the B20 CrGe (100) surface (P213) was studied in GGA-PBEsol, where its work function Φ equals 4.35 eV.
Within r²SCAN, K2NiS2 (Immm) is found to have a mean atomic volume of 22.6 Å³/atom.
Within r2SCAN+D3(BJ), TeSeO4 (P-1) (remark: doubtful) is found to have a directional harmonic mean hole mass ⟨1/mh*⟩⁻¹ of 1.812 m₀.
SiH3I (P21/c) was studied in HSE, where its computed bandgap equals 5.10 eV.
Within BEEF-vdW, the Al3Co (0001) surface (P63/mmc) (film thickness 7.5 Å) is found to have a computed bandgap of 0.00 eV.
CeLaBr5 (P21/m) was studied in r2SCAN+U, where its hole effective density of states (Nv) at room temperature equals 1.3e+20 cm^-3 and its spacing between the uppermost valence band and the next one of like spin equals 0.00 eV.
Within r²SCAN, AgC2N3 (Pnma) (under 4 GPa pressure) is found to have a CBM effective mass of 0.70 m₀.
Within r²SCAN, Pt6Ca2B (Fm-3m) is found to have a reflectivity at 450 nm of 57 %, a reflectivity at 550 nm of 58 %, a reflectivity at 633 nm of 63 % and a reflectivity at 650 nm of 63 %.